Calculated properties

ordered Mg₀.₇₅Cd₀.₂₅Se (Cmmm)
functional: PBEsol
cell volume: 333.5 Å³
number of atoms in the cell: 16
volume per atom: 20.84 Å³

wurtzite cadmium selenide (P6₃mc)
functional: LDA
cell volume: 109.8 Å³
number of atoms in the cell: 4
volume per atom: 27.46 Å³